Computed values

| formula | symmetry | functional | remark | result |
|---|---|---|---|---|
| CaCu5-type LaCu5 | - | r²SCAN | - | volume of the unit cell 93.24 Å³; number of atoms in the cell 6; volume per atom 15.54 Å³ |
| ordered ZnS0.875Se0.125 | P3m1 | Stillinger-Weber (force field) | - | volume of the unit cell 322.9 Å³; number of atoms in the cell 16 |
| Fe7AlB6 | Amm2 | r²SCAN | - | volume of the unit cell 257.0 Å³; number of formula units Z 2 |
| ZnSiO3 | Cm | MACE-MPA-0 (machine-learned potential) | doubtful: it relaxed to a cell whose proportions differ from the given one's by over 8% | volume of the unit cell 222.2 Å³; number of atoms in the cell 20 |